The 99Ru Mössbauer spectrum of Ru2VTi (space group Fm-3m, no. 225) was studied in DFT-r2SCAN, where its δ(Ru) relative to metallic Ru equals 0.05 mm/s, its Ru quadrupole coupling constant equals 0.07 mm/s, its ruthenium electric field gradient (Vzz) equals 0.86 ×10²¹ V/m² and its EFG asymmetry parameter η at the Ru site equals 0.00.

The 99Ru Mössbauer spectrum of AlCrRu2 (space group P4/mmm, no. 123) was studied in DFT-r2SCAN, where its δ(Ru) relative to metallic Ru equals -0.16 mm/s, its Ru quadrupole coupling constant equals 0.05 mm/s, its ruthenium electric field gradient (Vzz) equals 0.61 ×10²¹ V/m² and its EFG asymmetry parameter η at the Ru site equals 0.00.

The 99Ru Mössbauer spectrum of GaRu2Y3 (space group P4/mmm, no. 123) was studied in DFT-r2SCAN, where its δ(Ru) relative to metallic Ru equals -0.16 mm/s, its Ru quadrupole coupling constant equals 0.13 mm/s, its ruthenium electric field gradient (Vzz) equals 1.63 ×10²¹ V/m² and its EFG asymmetry parameter η at the Ru site equals 0.00.

The 99Ru Mössbauer spectrum of SnIrRuZr (space group I-4m2, no. 119) was studied in DFT-r2SCAN, where its δ(Ru) relative to metallic Ru equals -0.56 mm/s, its Ru quadrupole coupling constant equals 0.10 mm/s, its ruthenium electric field gradient (Vzz) equals 1.33 ×10²¹ V/m² and its EFG asymmetry parameter η at the Ru site equals 0.00.